First-principles data

* SbBN2 [P3m1, trigonal]: rev-vdW-DF2 conventional cell volume (Z = 2) 107.7 Å³
* PbTiO2S [P4/mmm, tetragonal]: PBE conventional cell volume 78.60 Å³, number of formula units Z 1